Simulation summary

Within PBE+D3(BJ), BiSbTe3 (R3m, No. 160) is found to have a volume of the unit cell (hexagonal axes) of 487.9 Å³ and a number of atoms in the cell of 15.

PbGa4O7 (Pmn21) was studied in r2SCAN, where its volume of the unit cell (Z = 2) equals 347.8 Å³.

PbK2STe (P21/m, No. 11) was studied in r2SCAN, where its volume of the unit cell (10 atoms) equals 391.9 Å³ and its volume per atom equals 39.19 Å³.

Within PBEsol, Cd8O5SeTe2 (Pmm2, No. 25) is found to have a volume of the unit cell (16 atoms) of 330.5 Å³.

hafnium titanium vanadium nitride (Hf2TiVN4) (R-3m, No. 166) was studied in r2SCAN, where its volume of the unit cell (hexagonal axes, Z = 3) equals 249.8 Å³.

silver orthovanadate (Ag3VO4) (C2/c, No. 15) was studied in HSE06, where its volume of the unit cell equals 493.1 Å³, its number of formula units Z equals 4 and its volume per atom equals 15.41 Å³.

Within r2SCAN, dicopper tin trisulfide (Cu2SnS3) (Cc, No. 9) is found to have a volume of the unit cell of 479.3 Å³ and a number of atoms in the cell of 24.

Co2GeSi (P21, No. 4) was studied in r2SCAN, where its volume of the unit cell equals 90.01 Å³, its number of formula units Z equals 2 and its volume per atom equals 11.25 Å³.